Computed values

DFT-HSE06 run on diamond cubic Si in Fd-3m, Pt on Si's site (remark: shallow levels aren't counted) finished: highest charge state in which the defect is stable = 2 e, most negative thermodynamically stable charge state = -1 e
DFT-HSE06 run on α-quartz SiO2 in P3221, no. 154, Ga substituting for Si (GaSi) (remark: shallow levels aren't counted) finished: highest charge state in which the defect is stable = 1 e, most negative thermodynamically stable charge state = -1 e